When cubic Li2CuSb (space group F-43m) is calculated with r2SCAN meta-GGA, the net magnetic moment is 0.00 μB/formula unit.
We ran r2SCAN meta-GGA on trigonal PbMg2F6 (space group P-31m) and found that its net magnetic moment is 0.00 μB/formula unit.
When CrSiO4(TeO3) (space group R3) is calculated with r2SCAN+rVV10, the net magnetic moment is 0.00 μB/formula unit.
We ran r2SCAN meta-GGA on cubic ClF6 (space group Im-3m) and found that its net magnetic moment is 0.00 μB/formula unit.
We ran r2SCAN+D4 on tetragonal As2O3Te2Cl8 (space group I-4) and found that its net magnetic moment is 0.00 μB/formula unit.
We ran r2SCAN meta-GGA on trigonal Pt2SnO6 (space group P-31m) and found that its net magnetic moment is 0.00 μB/formula unit.
When tetragonal NaAl3As2Te2 (space group P-4m2) is calculated with r2SCAN+rVV10, the net magnetic moment is 0.00 μB/formula unit.
When 1T-TiS2 is calculated with optB86b-vdW, the net magnetic moment is 0.00 μB/formula unit.